Calculated properties

DFT (LDA) gives Os₃As₂ (P3̄m1) a unit cell volume (5 atoms) of 76.12 Å³.
r2SCAN+SOC gives Y4Se3STe2 (C2) a conventional cell volume (20 atoms) of 634.8 Å³ and a volume per atom of 31.74 Å³.
DFT (r2SCAN) gives 6H-perovskite NaBa₃Ir₂O₉ a unit cell volume of 433.8 Å³ and a number of atoms in the cell of 30.
DFT (r2SCAN) gives Si₅N₇ (P3̄) a unit cell volume of 733.0 Å³ and a number of atoms in the cell of 72.
DFT-PBEsol predicts that ScLaYAg (P4mm) has a cell volume V (Z = 1) of 102.8 Å³.
r2SCAN+U predicts that BaSr₂MnO₅ (I4/mcm) has a unit cell volume (36 atoms) of 554.8 Å³.
DFT-PBEsol predicts that YbAg2Si2 (I4/mmm) has a unit-cell volume (Z = 2) of 179.8 Å³.
DFT-PBEsol gives Ba₂Pb₂SbSe₂Br (I4/mmm) a unit cell volume (Z = 2) of 551.5 Å³.
DFT-PBE gives Ba₅In₄Te₄S₇ (Imm2) a unit cell volume (40 atoms) of 1312 Å³.
DFT-PBE predicts that cadmium metasilicate (CdSiO₃) (Cm) has a volume of the unit cell (20 atoms) of 251.2 Å³ and a volume per atom of 12.56 Å³.
hybrid DFT (HSE06) predicts that HgPbZn₂S₃Se (Cm) has a volume of the conventional unit cell of 425.1 Å³ and a number of formula units Z of 2.
MACE-MPA-0 (machine-learned potential) gives Ti₄PbGe (P6̄m2) a volume of the conventional unit cell of 104.3 Å³ and a number of formula units Z of 1.
PBE+U gives FeNi2As2O8 (Cmce) a volume of the unit cell of 581.9 Å³ and a number of formula units Z of 4.
DFT-PBEsol predicts that ZrTa₂C₃ (P3̄m1) has a conventional cell volume of 68.79 Å³ and a number of atoms in the cell of 6.
BEEF-vdW gives Ni₂AgAl₅ (Imm2) a cell volume V (16 atoms) of 231.9 Å³ and a volume per atom of 14.49 Å³.
DFT (r2SCAN) gives TlBiO₂ (Pbcm) a unit cell volume of 345.3 Å³ and a number of atoms in the cell of 16.
DFT (r2SCAN) gives CoCuAl₂ (Cmme) a cell volume of 194.0 Å³, a number of atoms in the cell of 16 and a volume per atom of 12.12 Å³.
hybrid DFT (HSE06) predicts that Pb₂HfTiO₆ (R3) has a volume of the unit cell (hexagonal axes) of 572.7 Å³, a number of formula units Z of 3 and a volume per atom of 19.09 Å³.
DFT (r2SCAN) gives Mn2Pd (Pnma) a volume of the conventional unit cell (Z = 4) of 177.1 Å³.
DFT (r2SCAN) predicts that Ba₂PtSn₆ (P3̄m1) has a unit-cell volume of 263.2 Å³ and a number of formula units Z of 1.
BLYP gives cadmium tin diphosphide (CdSnP₂) (P4̄m2) a unit cell volume of 112.5 Å³ and a number of atoms in the cell of 4.
DFT (r2SCAN) predicts that CuInGe2O6 (R3) has a cell volume (hexagonal axes) of 323.3 Å³, a number of formula units Z of 3 and a volume per atom of 10.78 Å³.
r2SCAN+rVV10 predicts that Tl2TeCl6 (Fm-3m) has a unit-cell volume (36 atoms) of 1001 Å³.
r2SCAN+rVV10 gives Rh₅As₂ (Cmcm) a conventional cell volume (140 atoms) of 2099 Å³ and a volume per atom of 14.99 Å³.